Calculated properties

Ag2CdZn3Ga2S8 (space group No. 1), at 2 GPa by r²SCAN → effective mass of electrons 0.19 m0
KCeF4 (space group Pnma) by r2SCAN+U → first-neighbor distance r(Ce–F) 2.32 Å, first-neighbor distance r(K–F) 2.60 Å
Li3AmS3 (space group No. 148) by r²SCAN → worst-axis resistivity scaling figure of merit ρ0 × λ 199 ×10⁻¹⁶ Ω m², transport spin polarisation 100 %
CrP2Se6 (space group No. 146), +3% biaxial strain in the (0001) plane by PBEsol+DMFT → largest local d moment surviving at long times in the paramagnet 2.827 μB, max. instantaneous d moment 3.178 μB